α-quartz SiO2 (P3221), Ga on Si's site next to Sn on Si's site | HSE (remark: the host may rearrange around Ga_Si–Sn_Si(+1)) | E_b for Fermi energy at the valence band edge (positive = bound): 0.17 eV
AlN, substitutional Zr impurity at the Al site adjacent to a substitutional C impurity at the N site (Zr_{Al}–C_{N}) | HSE (remark: C_N–Zr_Al(+4) may not be converged) | E_b for C_{N}••• + Zr_{Al}• → (C_{N}-Zr_{Al})•••• (positive = bound): -0.58 eV